Calculated properties

Q: What does r2SCAN+rVV10, from the optical spectrum give for Na2MgHgSn2 [No. 123]?
A: The plasma frequency ωp of the free electrons is 7.21 eV.

Task: estimate the r2SCAN+rVV10, from the optical spectrum result for Ca2Tl8N [P-3m1] (wavelength: 633, thickness: 10).
Answer: plasma frequency ωp of the free electrons 4.56 eV

Q: What does PBEsol, from the optical spectrum give for T2-W5SiB2 (wavelength: 633, thickness: 10)?
A: The plasma frequency ωp of the free electrons is 5.15 eV.

Task: estimate the r2SCAN+rVV10, from the optical spectrum result for Hg2CdSe [No. 123].
Answer: plasma frequency ωp of the free electrons 4.98 eV

Q: What does r2SCAN, from the optical spectrum give for Li2AlSn [No. 123]?
A: The plasma frequency ωp of the free electrons is 7.20 eV.

Task: estimate the r2SCAN, from the optical spectrum result for SrMg2Pd2 [I4/mmm].
Answer: plasma frequency ωp of the free electrons 5.29 eV

Q: What does PBEsol, from the optical spectrum give for RhPd4InSe [P4/mmm] (wavelength: 633, thickness: 10)?
A: The plasma frequency ωp of the free electrons is 2.38 eV.

Task: estimate the PBEsol, from the optical spectrum result for LuPt [No. 221] (wavelength: 633, thickness: 10).
Answer: plasma frequency ωp of the free electrons 7.48 eV

Q: What does r2SCAN, from the optical spectrum give for CaZn2 [No. 191]?
A: The plasma frequency ωp of the free electrons is 6.58 eV.

Task: estimate the PBE, from the optical spectrum result for CaIn2Sn2 [No. 65] (wavelength: 300, thickness: 10).
Answer: plasma frequency ωp of the free electrons 5.25 eV

Task: estimate the r2SCAN, from the optical spectrum result for TiSCl [No. 59].
Answer: plasma frequency ωp of the free electrons 3.65 eV

Q: What does r2SCAN, from the optical spectrum give for Hg3Se [No. 123] (wavelength: 633, thickness: 10)?
A: The plasma frequency ωp of the free electrons is 5.82 eV.

Task: estimate the PBE, from the optical spectrum result for L12 YAl3 [Pm-3m] (wavelength: 633, thickness: 10).
Answer: plasma frequency ωp of the free electrons 5.76 eV

Task: estimate the r2SCAN+rVV10, from the optical spectrum result for Na3PoTe2 [No. 63].
Answer: plasma frequency ωp of the free electrons 5.18 eV

Task: estimate the r2SCAN+rVV10, from the optical spectrum result for Lu2HBr2 [No. 166].
Answer: plasma frequency ωp of the free electrons 1.81 eV

Q: What does r2SCAN, from the optical spectrum give for Sr3Pd2 [No. 127]?
A: The plasma frequency ωp of the free electrons is 1.77 eV.

Task: estimate the PBEsol, from the optical spectrum result for SrAlSi3 [I4mm] (wavelength: 300, thickness: 10).
Answer: plasma frequency ωp of the free electrons 6.50 eV

Q: What does r2SCAN, from the optical spectrum give for SrCd2In [No. 140] (wavelength: 532, thickness: 10)?
A: The plasma frequency ωp of the free electrons is 5.52 eV.

Q: What does PBEsol, from the optical spectrum give for InWO3 [No. 221] (wavelength: 633, thickness: 200)?
A: The plasma frequency ωp of the free electrons is 5.16 eV.

Task: estimate the r2SCAN, from the optical spectrum result for CaNiGa2 [No. 63].
Answer: plasma frequency ωp of the free electrons 4.90 eV

Task: estimate the r2SCAN, from the optical spectrum result for CuGaAl [No. 216].
Answer: plasma frequency ωp of the free electrons 8.41 eV

Q: What does r2SCAN, from the optical spectrum give for NaW2O6 [No. 225]?
A: The plasma frequency ωp of the free electrons is 4.61 eV.

Task: estimate the r2SCAN, from the optical spectrum result for Tl5O2 [No. 160].
Answer: plasma frequency ωp of the free electrons 3.55 eV

Q: What does r2SCAN, from the optical spectrum give for Ru2Al3 [I4/mmm]?
A: The plasma frequency ωp of the free electrons is 4.40 eV.